First-principles data

r²SCAN gives AgIrS2 (R-3m, no. 166) a unit-cell volume (hexagonal axes) of 209.8 Å³ and a number of atoms in the cell of 12. SevenNet-l3i5 (machine-learned potential) gives corundum-type In2O3 (R-3c) a unit-cell volume (hexagonal axes, Z = 6) of 398.2 Å³. r2SCAN+U gives Hg2Mn3O8 (C2/m, no. 12) a unit-cell volume of 304.7 Å³ and a number of formula units Z of 2. PBEsol gives β-cristobalite-type GeO2 (I-42d) a unit-cell volume (12 atoms) of 193.4 Å³. r2SCAN+U gives BaFe2O4 (Cmc2_1, no. 36) a unit-cell volume of 872.5 Å³ and a number of formula units Z of 8. PBE predicts that MgZrN2 (R-3m, no. 166) has a unit-cell volume (hexagonal axes, 12 atoms) of 139.1 Å³. PBEsol gives CaBeSbH (P3m1, no. 156) a unit-cell volume (4 atoms) of 66.86 Å³. r2SCAN+rVV10 predicts that AlO(OH)·H2O (Pc, no. 7) has a unit-cell volume of 100.1 Å³ and a number of formula units Z of 2. SevenNet-0 (machine-learned potential) gives tetragonal rutile SnO2 a unit-cell volume (6 atoms) of 75.58 Å³. r²SCAN gives Sc6WSb2 (P-62m, no. 189) a unit-cell volume (Z = 1) of 206.5 Å³. HSE06 predicts that LiBO2 (I-42d, no. 122) has a unit-cell volume of 113.6 Å³ and a number of atoms in the cell of 16. PBEsol predicts that SrMg3S4 (Cmmm, no. 65) has a unit-cell volume of 314.7 Å³ and a number of formula units Z of 2. SevenNet-l3i5 (machine-learned potential) gives ordered Sn0.25Ge0.75Te (Pm, no. 6) a unit-cell volume (8 atoms) of 239.5 Å³ and a volume per atom of 29.93 Å³. r2SCAN+rVV10 gives HgCdZn2Te4 (I-42m, no. 121) a unit-cell volume of 499.8 Å³, a number of formula units Z of 2 and a volume per atom of 31.24 Å³. r2SCAN+rVV10 gives Ba2GeTe2Se2 (P2_1/m, no. 11) a unit-cell volume (14 atoms) of 474.6 Å³. HSE06+D3(BJ) predicts that Zr3S3SeTe2 (P31m, no. 157) has a unit-cell volume (9 atoms) of 218.0 Å³. r2SCAN0 predicts that 2H-MoSe2 (P6_3/mmc, no. 194) has a unit-cell volume of 127.7 Å³, a number of formula units Z of 2 and a volume per atom of 21.28 Å³. PBE+D3(BJ) predicts that WSeS (P-3m1, no. 164) has a unit-cell volume (Z = 4) of 223.2 Å³. PBEsol gives BaPd2Sb2 (P4/mmm, no. 123) a unit-cell volume of 123.3 Å³ and a number of atoms in the cell of 5. PBEsol predicts that Ag2TlBSe4 (I-4, no. 82) has a unit-cell volume (Z = 2) of 373.5 Å³ and a volume per atom of 23.34 Å³. r²SCAN predicts that YCo9Si2 (I4_1/amd, no. 141) has a unit-cell volume of 586.6 Å³ and a number of formula units Z of 4. optB88-vdW predicts that VNi2Al3 (P4/mmm, no. 123) has a unit-cell volume (6 atoms) of 76.64 Å³. MS2 predicts that L12 MnNi3 (Pm-3m) has a unit-cell volume (4 atoms) of 43.69 Å³. BEEF-vdW gives HfRuSi (Pnma, no. 62) a unit-cell volume of 191.2 Å³, a number of formula units Z of 4 and a volume per atom of 15.94 Å³.